DFT results

defect chalcopyrite ZnGa2Te4 [I-4] / HSE06+D3 / cell volume (Z = 2) 403.9 Å³
Ba5NbN5 [Pbcm] / r2SCAN / volume of the unit cell 977.2 Å³ / number of atoms in the cell 44
SiIn [Fm-3m] / PBEsol / unit-cell volume (8 atoms) 170.3 Å³ / volume per atom 21.29 Å³
AgZn5 [Cmmm, orthorhombic] / r2SCAN / unit cell volume 175.4 Å³ / number of atoms in the cell 12 / volume per atom 14.61 Å³
Fr2AgGaF6 [Fm-3m] / PBEsol / volume of the unit cell 694.3 Å³ / number of atoms in the cell 40
Sc2PtB3C3Bi [R3, rhombohedral] / r2SCAN / cell volume V (hexagonal axes, 30 atoms) 424.2 Å³ / volume per atom 14.14 Å³
Ba(SeH)I [P212121] / r2SCAN+rVV10 / volume of the conventional unit cell 461.9 Å³ / number of formula units Z 4 / volume per atom 28.87 Å³
ScAgCu2F8 [I-4, tetragonal] / r2SCAN+D3(BJ)-ATM / unit cell volume 290.3 Å³ / number of formula units Z 2